Cs5F4Cl in C2/m (+1.12% shear strain between [100] and [010]) was studied in r²SCAN, where its lowest ω$_{opt}$(Γ) (< 0 if imaginary) equals 34.03 cm⁻¹, its mean clamped-ion dielectric constant equals 2.309 and its mean long-wavelength refractive index equals 1.520.